Zr<sub>5</sub>MnSb<sub>3</sub> (space group P-62m), (10-10) surface, outermost layer Sb, subsurface Sb and 2 Zr; r²SCAN; perpendicular relaxation of the outermost antimony atoms away from the slab's central plane 0.10 Å
Ba<sub>2</sub>Cu<sub>4</sub>BiSb<sub>3</sub> (space group P-4m2); r²SCAN; maximum ρλ over the transport axes 62.3 ×10⁻¹⁶ Ω m²
Cu<sub>2</sub>GaBSe<sub>4</sub> (space group I-4), (102) surface, outermost layer Se, subsurface Cu<sub>2</sub>GaBSe<sub>2</sub>; r²SCAN; average surface energy of the two slab faces 0.41 J/m^2; filled surface-state level above E<sub>v</sub> 0.11 eV; bulk CBM minus lowest unoccupied surface-state energy 0.38 eV; half the trace of the mean surface stress tensor (tensile positive) 0.4 N/m
Ba<sub>2</sub>Sr<sub>2</sub>Bi<sub>2</sub>S (space group I4/mmm); r2SCAN+rVV10; mean atoms-in-molecules (AIM) charge on Ba 1.34 e; mean atoms-in-molecules (AIM) charge on Sr 1.40 e; mean atoms-in-molecules (AIM) charge on Bi -1.96 e; mean atoms-in-molecules (AIM) charge on S -1.54 e